crystal; symmetry; case; theory; remark; result
Y6NiSe3S2; C2/m, #12; -; DFT (r2SCAN); -; DOS(E_F) 0.29 per eV per atom
ordered Sr3Si0.5Ge0.5O; Imm2, #44; under 1 GPa; PET-OMAD-S (machine-learned potential); -; lowest optical-branch frequency at the BZ center (negative for an imaginary mode) 14.60 cm^-1
rubidium germanium iodide (110) [Pm-3m]/molybdenum diselenide (0001) [P63/mmc] heterostructure; -; -; r2SCAN+rVV10 with HSE06 band edges; -; "VBO (film − the substrate) 0.435 eV; CBO (film − the substrate) -0.608 eV"
BiInSe2; R3m, #160; -; r2SCAN+rVV10; -; "polar double-well depth (upper bound) -28.1 meV atom⁻¹; energy of the nonpolar reference structure relative to the polar phase -28.1 meV atom⁻¹"
Sr2LiCuP2; Pmm2, #25; -; DFT (r2SCAN); -; cell volume per atom 22 A^3/atom
Ir2CdGa; P4/mmm, #123; -; MACE-MPA-0 (machine-learned potential); "doubtful: it relaxed to a cell whose proportions differ from the given one's by over 8%; without LO-TO splitting"; highest optical phonon frequency at Γ 181 cm^-1
La2AgAu4Ge3; P-4m2; -; DFT (r2SCAN); -; "bare intraband plasma frequency ħω_p 4.10 eV; lowest bare plasma energy over all polarisations 3.63 eV; first (lowest) plasmon energy 12.33 eV; solar absorptance at zero transmittance 43 %; T_lum (film thickness 10 nm) 23 %; hyperbolic bandwidth 0.00 eV"
Pt3Te2; Cmcm, #63; -; PET-OMat-S (machine-learned potential); without LO-TO splitting; highest optical phonon frequency at Γ 175 cm^-1
LaRhSi2; R-3m, #166; -; AM05; -; cell volume per atom 19 A^3/atom
In4Ge; C2/m, #12; -; DFT (r2SCAN); -; "elastic modulus c44 5.4 GPa; elastic modulus c55 5.8 GPa; elastic modulus c66 8.2 GPa; elastic modulus c15 -0.1 GPa; elastic modulus c25 0.4 GPa; elastic modulus c35 -0.2 GPa"
CaLaGaO4; Pnma, #62; T = 300 K; DFT (r2SCAN); -; "lattice thermal conductivity 6.6 W/mK; isotopically pure lattice thermal conductivity 6.7 W/mK; phonon thermal conductivity for a grain size of 100 nm 4.0 W/mK; lattice contribution to the thermal diffusivity 3.1 mm²/s; ρc_v 2.17 MJ/(m³ K); anharmonic phonon linewidth as a percentage of phonon frequency (weighted by heat capacity) 1.6"
LiMgBeH5; C2/c; -; r2SCAN shifted to the HSE06 gap; -; "589 nm refractive index along an indicatrix axis inclined at 25° to a 1.79; b-axis refractive index at 589 nm 1.79; n(589 nm) at 50° from c 1.81"
Cs2ScBiTe4; P2/m, #10; -; DFT (PBEsol); -; "polycrystalline shear modulus in the Voigt-Reuss-Hill approximation 16.61 GPa; Young's modulus (Voigt–Reuss–Hill average) 42.00 GPa; ω_max(Γ) of the simulation cell 196.1 cm^-1; isotropic Poisson ratio (VRH) 0.264; polycrystalline longitudinal elastic wave velocity v_l 3.003 km s⁻¹; transverse sound velocity v_t of the polycrystalline aggregate 1.700 km s⁻¹"
CaMnBi2; P4/nmm; -; r2SCAN+rVV10; -; "manganese 3d occupation number per atom 5.5; Mn 3d-band center vs. E_F (occupied states) -3.83 eV; bismuth 6s occupation number per atom 1.8; Bi 6s-band center vs. E_F (occupied states) -11.00 eV; bismuth 6p occupation number per atom 4.1; Bi 6p-band center vs. E_F (occupied states) -2.58 eV"
YScS2; R-3m, #166; -; DFT (r2SCAN); -; cell volume per atom 19 A^3/atom
m-HfO2; -; complex of a Ba dopant on a Hf site and a F dopant on an O site; DFT (r2SCAN); the host may rearrange around Ba_Hf–F_O(+1); (+/-) charge transition level above the VBM 0.61 eV